{"formula": "MnFe3Al2", "sg": "Cmmm", "xc": "DFT (PBEsol)", "electron-phonon coupling strength in the minority spin channel": 0.65, "transport EPC parameter in the minority spin channel": 0.65}
{"formula": "antiperovskite tetramanganese nitride", "sg": "Pm-3m", "xc": "r2SCAN meta-GGA", "closest Mn–N contact distance [angstrom]": 1.99, "minimum Mn–Mn interatomic distance [angstrom]": 2.81}
{"formula": "CrVF5", "sg": "C2/c", "xc": "r2SCAN + SOC", "mL(Cr) with the spin axis along [0.09 0 1] [μB]": -0.035, "mL(V) with the spin axis along [0.09 0 1] [μB]": -0.009, "Cr orbital moment for magnetization along the b axis [μB]": -0.027, "V orbital moment for magnetization along the b axis [μB]": -0.041}
{"formula": "CuAu-ordered Ga2AsP", "sg": "P-4m2", "experiment": "GaP0.5As0.5 (alloy, F-43m): thermal conductivity 0.14 W/(cm K) (polycrystal, 273 K, Te-, Se- or Si-doped, n = 2-4e18 cm-3)", "xc": "Boltzmann equation in r2SCAN", "r2SCAN BTE coherent share of κ_lat at 300 K [%]": 0.00, "κL,max/κL,min at 300 K (r2SCAN, BTE)": 1.18, "minimum principal component of κph(300 K) from the BTE at the r²SCAN level [W/mK]": 40.13, "average frequency-normalised phonon linewidth at 300 K (Boltzmann transport, r2SCAN) [%]": 0.50, "average lattice thermal conductivity at 300 K from the Boltzmann transport equation with r2SCAN [W/mK]": 45.02}